[r2SCAN+U] Fr2KCeF6 [Fm-3m]: calculated least direct gap = 1.99 eV, calculated band gap with spin-orbit coupling = 1.95 eV
[r2SCAN+rVV10] CoSBr [Pmmn]: magnetic moment = 0.0 μB/atom